Computed values

Formula & Symmetry & Method & Result \\
\hline
LiSbF6 & R-3 & GGA-PBE & cell volume V (hexagonal axes) 353.0 Å³; number of formula units Z 3 \\
OsTiTe & F-43m & BLYP & cell volume V 248.0 Å³; number of atoms in the cell 12 \\